Within r2SCAN + SOC, electron carriers in tetragonal BiIn2Te4 in P4/nnc, no. 126 (remark: The undoped crystal's own electrons and holes change the coefficient by 10 μV/K or more up to 10¹⁸ per cm³ at 600 K and up to 10¹⁹ at 900 K, and the second set's often at heavier doping and lower temperature too. Those values, of which some even have their sign reversed, hang on the gap, and on giving electrons and holes the same relaxation time. r2SCAN usually makes a gap too narrow. HSE06 gives these bands a gap of 1.17 eV) is found to have a peak relaxation-time-normalized power factor at 300 K of 5.5 ×10¹⁰ W/(m K² s), a peak relaxation-time-normalized power factor at 600 K of 6.4 ×10¹⁰ W/(m K² s) and a peak relaxation-time-normalized power factor at 900 K of 7.8 ×10¹⁰ W/(m K² s).

Within r2SCAN+U+rVV10, FeSbO2Cl in P1 is found to have an electron density-of-states effective mass of 4.7 m_0, a NC (300 K) of 2.6e+20 cm⁻³, a spacing of the two lowest conduction bands in the spin channel of the CBM of 0.05 eV, a hole effective mass mh* of 4.6 m_0, a mh* (DOS) of 5.5 m_0 and a valence-band effective DOS at 300 K of 3.3e+20 cm⁻³.

Within r2SCAN+U, orthorhombic CsGaCrF6 in Imma, no. 74 is found to have a mean Bader charge on cesium atoms of 0.95 e, a mean Bader charge on gallium atoms of 2.21 e, a mean Bader charge on chromium atoms of 1.63 e and a mean Bader charge on fluorine atoms of -0.80 e.

orthorhombic PuRuB4 in Cmmm, no. 65 was studied in r2SCAN, where its 11 component of the elastic stiffness tensor in Voigt notation equals 517 GPa, its 12 component of the elastic stiffness tensor in Voigt notation equals 85.5 GPa, its 13 component of the elastic stiffness tensor in Voigt notation equals 116 GPa, its 22 component of the elastic stiffness tensor in Voigt notation equals 508 GPa, its 23 component of the elastic stiffness tensor in Voigt notation equals 124 GPa and its 33 component of the elastic stiffness tensor in Voigt notation equals 405 GPa.

TiCr2S6 in C2/m (+0.75% uniaxial strain along [010]) was studied in r2SCAN+rVV10, where its density of states within about 0.2 eV of the Fermi energy equals 0.399 states/eV per atom, its near-EF spin polarization equals 51.93 %, its highest spin magnetic moment among all atomic sites equals 2.539 μ_B, its E(ε) − E(0) equals 0.353 meV/atom and its uniaxial stress σ (positive in tension) equals 0.870 GPa.

Electron carriers in AlB2-type MgB2 in P6/mmm, no. 191 was studied in r2SCAN + SOC (remark: The undoped crystal's own electrons and holes change the coefficient by 10 μV/K or more up to 10²¹ per cm³ at 300 K, up to 10²¹ at 600 K and up to 10²¹ at 900 K, and the second set's often at heavier doping and lower temperature too. Those values, of which some even have their sign reversed, hang on the overlap, and on giving electrons and holes the same relaxation time. r2SCAN can close a real gap. HSE06 gives these bands no gap), where its Seebeck coefficient (1e+18 cm⁻³ doping, 900 K) equals 8 μV K⁻¹, its Seebeck coefficient (1e+19 cm⁻³ doping, 900 K) equals 8 μV K⁻¹, its Seebeck coefficient (1e+20 cm⁻³ doping, 900 K) equals 8 μV K⁻¹ and its Seebeck coefficient (1e+21 cm⁻³ doping, 900 K) equals 8 μV K⁻¹.

A neutral missing manganese atom (v_Mn) (site 3 of 4) in trigonal Nb3WMn8 in P3m1, no. 156 (36-atom cell, from the pure elements) was studied in r2SCAN+rVV10, where its formation enthalpy equals 2.11 eV.

Within r2SCAN, tetragonal Sr2AgAu3In4 in P-4m2, no. 115 is found to have a nearest-neighbour Au–In distance of 2.71 angstrom, a nearest-neighbour Ag–In distance of 2.76 angstrom and a nearest-neighbour Sr–Au distance of 3.55 angstrom.